Calculated properties

compound & space group & theory & result & observed \\
\hline
CoPt2Cu & P4/mmm & DFT-r2SCAN & E_hull 0.0 meV atom⁻¹; cohesive energy 5.17 eV per atom; Fermi-level density of states 0.64 per eV per atom; bare Sommerfeld coefficient 6.04 mJ/(mol K²); ρ_calc 15.89 g/cm^3; E_form (SOC) -0.157 eV per atom & - \\
Cu3 Zn1 Zr1 & P21/m & DFT-r2SCAN & E_hull 46 meV atom⁻¹; cohesive energy 3.93 eV per atom; Fermi-level density of states 0.45 per eV per atom; bare Sommerfeld coefficient 5.30 mJ/(mol K²); ρ_calc 8.12 g/cm^3 & - \\
ErZnAl & P63/mmc & DFT-r2SCAN & E_hull 27 meV atom⁻¹; Fermi-level density of states 0.60 per eV per atom; bare Sommerfeld coefficient 4.26 mJ/(mol K²); ρ_calc 7.20 g/cm^3 & - \\
PtCrSe4 & C2/m & r2SCAN+rVV10 & E_hull 37 meV atom⁻¹; cohesive energy 3.98 eV per atom; Fermi-level density of states 0.39 per eV per atom; bare Sommerfeld coefficient 5.46 mJ/(mol K²); ρ_calc 7.57 g/cm^3; E_form (SOC) -0.531 eV per atom & - \\
CsCl-type LuIr & - & DFT-r2SCAN & E_hull 0.0 meV atom⁻¹; cohesive energy 6.74 eV per atom; Fermi-level density of states 0.31 per eV per atom; bare Sommerfeld coefficient 1.46 mJ/(mol K²); ρ_calc 16.43 g/cm^3; E_form (SOC) -1.007 eV per atom & formation enthalpy = -171 kJ/mol (298 K, high temperature calorimetry) \\
A-site-ordered perovskite NdCu3Ru4O12 & - & DFT-r2SCAN & E_hull 14 meV atom⁻¹; Fermi-level density of states 0.37 per eV per atom; bare Sommerfeld coefficient 17.4 mJ/(mol K²); ρ_calc 7.46 g/cm^3; non-4f contribution to the total magnetic moment 4 μB per formula unit & - \\
Mn1 Ru5 Si4 & P4/mmm & DFT-r2SCAN & E_hull 36 meV atom⁻¹; cohesive energy 5.93 eV per atom; Fermi-level density of states 0.28 per eV per atom; bare Sommerfeld coefficient 6.7 mJ/(mol K²); ρ_calc 8.87 g/cm^3 & - \\
In2 Mg1 Rh2 & Imma & DFT-r2SCAN & E_hull 11 meV atom⁻¹; cohesive energy 4.00 eV per atom; Fermi-level density of states 0.28 per eV per atom; bare Sommerfeld coefficient 3.35 mJ/(mol K²); ρ_calc 8.13 g/cm^3 & - \\
Co6 La12 Mg1 & Im-3 & DFT-r2SCAN & E_hull 52 meV atom⁻¹; cohesive energy 4.08 eV per atom; Fermi-level density of states 0.87 per eV per atom; bare Sommerfeld coefficient 38.9 mJ/(mol K²); ρ_calc 6.32 g/cm^3 & - \\
NaPtTeO6 & P-31c & DFT-r2SCAN & E_hull 43 meV atom⁻¹; cohesive energy 3.91 eV per atom; Fermi-level density of states 0.46 per eV per atom; bare Sommerfeld coefficient 9.90 mJ/(mol K²); ρ_calc 6.22 g/cm^3; E_form (SOC) -1.020 eV per atom & - \\
Mn2 Pd1 Zn9 & C2/m & DFT-r2SCAN & E_hull 49 meV atom⁻¹; cohesive energy 2.13 eV per atom; Fermi-level density of states 0.37 per eV per atom; bare Sommerfeld coefficient 10.6 mJ/(mol K²); ρ_calc 7.93 g/cm^3 & - \\
Pu2RuPb & P4/mmm & DFT-r2SCAN & E_hull 46 meV atom⁻¹; cohesive energy 4.23 eV per atom; Fermi-level density of states 0.98 per eV per atom; bare Sommerfeld coefficient 9.24 mJ/(mol K²); ρ_calc 13.75 g/cm^3; E_form (SOC) -0.361 eV per atom & - \\
LaPd2Al3 & Cmcm & DFT-r2SCAN & E_hull 36 meV atom⁻¹; cohesive energy 4.66 eV per atom; Fermi-level density of states 0.44 per eV per atom; bare Sommerfeld coefficient 6.30 mJ/(mol K²); ρ_calc 6.30 g/cm^3 & - \\
As2 In1 Pd7 Sb2 & I4/mmm & DFT-r2SCAN & E_hull 70 meV atom⁻¹; cohesive energy 3.90 eV per atom; Fermi-level density of states 0.33 per eV per atom; bare Sommerfeld coefficient 9.4 mJ/(mol K²); ρ_calc 8.96 g/cm^3; E_form (SOC) -0.397 eV per atom & - \\
strontium digallide (SrGa2) & Imma & DFT-r2SCAN & E_hull 49 meV atom⁻¹; cohesive energy 3.04 eV per atom; Fermi-level density of states 0.16 per eV per atom; bare Sommerfeld coefficient 1.11 mJ/(mol K²); ρ_calc 5.37 g/cm^3 & - \\
Fe9 Y1 Zr2 & R-3m & DFT-r2SCAN & E_hull 0.0 meV atom⁻¹; cohesive energy 4.91 eV per atom; Fermi-level density of states 0.49 per eV per atom; bare Sommerfeld coefficient 13.8 mJ/(mol K²); ρ_calc 7.28 g/cm^3 & - \\